Computed values

compound  symmetry  functional  remark  result
SnO2  P6222, hexagonal  DFT-HSE06  -  volume of the unit cell (Z = 3) 204.7 Å³
m-GaTe  -  DFT-PBE  -  volume of the unit cell 830.6 Å³; number of formula units Z 12
TaTiSiGe  Pm  PET-OMat-S (machine-learned potential)  -  volume of the unit cell 126.2 Å³; number of formula units Z 2; volume per atom 15.78 Å³
PtPdSi  F-43m  PET-OMat-S (machine-learned potential)  -  volume of the unit cell (Z = 4) 188.2 Å³; volume per atom 15.68 Å³
Cd4TeSe3  P63mc, hexagonal  DFT-PBEsol  -  volume of the unit cell 475.3 Å³; number of formula units Z 2
Ni2Ge  P-62m, hexagonal  DFT-HSE06  doubtful: it relaxed to a cell whose proportions differ from the given one's by over 8%  volume of the unit cell 105.7 Å³; number of atoms in the cell 9; volume per atom 11.75 Å³
Ca3Cd2P4  C2/m, monoclinic  HISS  -  volume of the unit cell 402.6 Å³; number of atoms in the cell 18
AgCoO2  R-3m, rhombohedral  SevenNet-0 (machine-learned potential)  -  volume of the unit cell (hexagonal axes, Z = 3) 130.3 Å³
Sb3Te  Cmcm, orthorhombic  r²SCAN+rVV10  -  volume of the unit cell 489.9 Å³; number of atoms in the cell 16
W2ZrMoS8  Pmm2, orthorhombic  GFN1-xTB (tight binding)  doubtful: it relaxed to a cell whose proportions differ from the given one's by over 8%  volume of the unit cell (Z = 1) 218.2 Å³
La2FeCoGe4  Pm, monoclinic  MACE-MPA-0 (machine-learned potential)  -  volume of the unit cell 157.8 Å³; number of formula units Z 1
hexagonal Sb2Te  -  r²SCAN+rVV10  -  volume of the unit cell (Z = 3) 286.2 Å³; volume per atom 31.80 Å³
InGaPSb  R3m, rhombohedral  DFT-PBEsol  -  volume of the unit cell (hexagonal axes) 322.7 Å³; number of formula units Z 3
Cu2HgSiSe2Te2  Fmm2  AM05  -  volume of the unit cell 815.4 Å³; number of atoms in the cell 32
TlBiSe2  R3m, rhombohedral  DFT-PBEsol  -  volume of the unit cell (hexagonal axes) 349.5 Å³; number of atoms in the cell 12
Co2InTe3  I-4m2, tetragonal  DFT-r2SCAN  -  volume of the unit cell (12 atoms) 348.8 Å³